DFT results

Formula	Symmetry	Case	Method	Remark	Result	lab value
beta-MoGe2	-	uniaxial strain ∥ [001]: +1.6%	OFR2	-	electronic density of states near the Fermi level (within about 0.2 eV) 0.241 states/eV per atom; Fermi-surface average of v_F 3.911 10⁵ m/s; total energy per atom referenced to zero strain 3.952 meV atom⁻¹; stress along the uniaxial loading direction (positive for tension) 4.673 GPa	-
Hf4SiC2As	P-6m2, hexagonal	-	HSE06	-	formation energy per atom -0.97 eV/atom	-
MoNiPt2	I4/mmm	-	r²SCAN	-	real part of the dielectric function at 633 nm 12; imaginary dielectric function ε_2(633 nm) 37	-
LaNiO4	P-1	+1% uniaxial strain along [001]	GGA-PBEsol	-	unit-cell parameter a 3.890 Å; b 3.939 Å; c-axis lattice parameter 5.883 Å; volumetric mass density 5.656 g/cm3; average nearest-neighbor distance 1.777 Å; minimum distance from La to its nearest neighbors 2.415 Å	-
BaCu6Te6Se	P2, monoclinic	-	r²SCAN	-	shear modulus 23.7 GPa; Young's modulus 61.8 GPa; Poisson's ratio 0.30; volumetric mass density 6.64 g/cm3; incompressibility K 52.7 GPa; A^U 0.35	-
La2Zn	P4/mmm, tetragonal	-	r²SCAN	-	shear modulus 22.9 GPa; Young's modulus 56.8 GPa; Poisson's ratio 0.24; volumetric mass density 6.24 g/cm3; incompressibility K 36.3 GPa; A^U 0.86	-
LiSrHg2F8	P-1, triclinic	-	r²SCAN	-	magnetization 0.068 T; spin polarisation P(E_F) -100 %	-
Pt9Zn2In	P4/mmm, tetragonal	-	r²SCAN	-	ε″ (interband, 3 eV) 14; ε″ (interband, 5 eV) 5.1	-
Y5BiTe4	I4/mmm, tetragonal	-	r²SCAN+rVV10	-	maximum ρλ over the transport axes 18.8 ×10⁻¹⁶ Ω m²	-
Cu4Au4In	I4/m, tetragonal	-	r²SCAN	-	average Bader charge of Cu 0.22 e; average Bader charge of Au -0.42 e; average Bader charge of In 0.77 e	-
Ta15Nb	Cmmm	-	r²SCAN	-	calculated E_g 0.00 eV	-
VW4Al	C2/m, monoclinic	-	r²SCAN	-	mean V Bader volume 10.4 Å³; mean W Bader volume 18.2 Å³; mean Al Bader volume 8.3 Å³	-
Rh(111) on Ta2O5(100) (B-type pentoxide structure)	-	-	r²SCAN+rVV10	this method failed a lab check: a work of adhesion's change between two substrates	interface separation energy 1.26 J/m^2; adhesion work (no more than twice the surface energy of the metal) 1.26 J/m^2; equilibrium contact angle 122 deg	-
Ag5Zn4Ga	P4/mmm, tetragonal	-	r²SCAN	-	shear modulus 23.3 GPa; Young's modulus 65.0 GPa; Poisson's ratio 0.39; volumetric mass density 9.16 g/cm3; incompressibility K 102 GPa; A^U 7.6	-
MgWO4	I41/a	-	HSE06	-	calculated E_g 4.42 eV	MgWO4 (wolframite, P2/c): band gap 4.06 eV (direct, optical absorption)
KRhF6	R-3	at 15 GPa	MS0	-	net magnetic moment μ 0.25 μB per atom	-